DFT results

formula & symmetry & case & functional & remark & result \\
\hline
Sr$_{7}$GeN$_{6}$ & Pbcn & oxygen-on-nitrogen substitution (O$_{\mathrm{N}}$), 8d (0.17, 0.09, 1.0), μ$_{i}$ fixed by the compound's decomposition products & r2SCAN with HSE06 band edges & further charges may be stable & charge-state +1 formation energy (E$_{F}$ at the VB maximum) -1.18 eV; charge-state 0 formation energy (E$_{F}$ at the VB maximum) 0.96 eV \\
Hf$_{3}$CO$_{2}$ & Immm & -1% biaxial strain parallel to (001) & mBEEF & - & computed bandgap energy 0.0 eV \\
Y$_{3}$Pd$_{3}$Cu & Imm2 & - & DFT-r2SCAN & - & electric field gradient (EFG) V$_{zz}$ at copper nuclei 5.90 ×10²¹ V/m²; copper electric field gradient (EFG) asymmetry parameter 0.33; Cu quadrupolar coupling constant C$_{Q}$ (absolute value) 31.4 MHz; frequency of the uppermost Cu NQR line 16.0 MHz \\
BaHf$_{x}$Ti$_{1-x}$O$_{3}$ (x = 0.25)–PbHf$_{x}$Ti$_{1-x}$O$_{3}$ (x = 0.25) heterointerface, coherently strained to (001)-oriented PbHf$_{0.25}$Ti$_{0.75}$O$_{3}$ & - & - & a dielectric-dependent hybrid+SOC & - & valence band offset of BaHf$_{0.25}$Ti$_{0.75}$O$_{3}$ with respect to PbHf$_{0.25}$Ti$_{0.75}$O$_{3}$ -0.975 eV; computed band gap of BaHf$_{0.25}$Ti$_{0.75}$O$_{3}$ 3.470 eV; computed band gap of PbHf$_{0.25}$Ti$_{0.75}$O$_{3}$ 2.509 eV \\
Sc$_{4}$N$_{2}$Se$_{3}$ & C2/m & - & DFT-r2SCAN & - & ε$_{∞}$ 7.61; phonon contribution to the static permittivity 11.4; refraction index 2.76; optical birefringence 0.145; normal-incidence reflectance below the band gap 0.219; electronic polarizability α$_{e}$ 28.2 Å³ per formula unit \\
CuAu$_{5}$Bi$_{4}$ & I4 & - & DFT-r2SCAN & - & avg. Bader vol. (Cu) 12.7 Å³; avg. Bader vol. (Au) 22.7 Å³; avg. Bader vol. (Bi) 25.1 Å³ \\
MnSO$_{4}$ & Pnma & - & DFT-HSE06 & - & computed bandgap energy 5.8 eV \\
CaAgAs & Pnma & - & DFT-r2SCAN & - & first-neighbor distance r(Ag–As) 2.75 Å; first-neighbor distance r(Ca–As) 2.99 Å \\
ThMgZn4 & P6/mmm & - & DFT-r2SCAN & - & mean net atomic charge of Th from Bader analysis 1.58 e; mean net atomic charge of Mg from Bader analysis 1.56 e; mean net atomic charge of Zn from Bader analysis -0.79 e \\
Ba$_{4}$Mg$_{3}$Ag$_{2}$ & C2/m & - & DFT-r2SCAN & - & 46 component of the elastic stiffness tensor in Voigt notation -2.5 GPa \\
TlPuSn$_{2}$Br$_{8}$ & P-1 & - & r2SCAN+U & - & convex hull distance ΔE$_{hull}$ 45 meV/atom; calculated density 4.87 g/cm³ \\
Ba$_{4}$O$_{3}$ (0001) surface & R-3m & outermost layer Ba, subsurface O & r2SCAN+rVV10 & - & cleavage energy E$_{cl}$ 69.3 meV Å⁻²; azimuthally averaged tensile surface stress 0.1 N/m \\